{"compound": "orthorhombic SrCrU₂N₅", "space_group": "Immm", "method": "DFT (r2SCAN)", "density [g/cm³]": 9.42, "energy relative to competing phases [meV per atom]": -8, "cohesive energy Ec [eV atom⁻¹]": 5.86}
{"compound": "rhombohedral Ru₅Rh", "space_group": "R32", "method": "SevenNet-l3i5 (machine-learned potential)", "V/N [Å^3/atom]": 14}
{"compound": "NbSiP", "space_group": "P4/nmm", "method": "DFT (r2SCAN)", "bulk modulus K [GPa]": 174}
{"compound": "monoclinic AgCuF₅", "space_group": "C2/c", "method": "DFT (r2SCAN)", "V/N [Å^3/atom]": 13}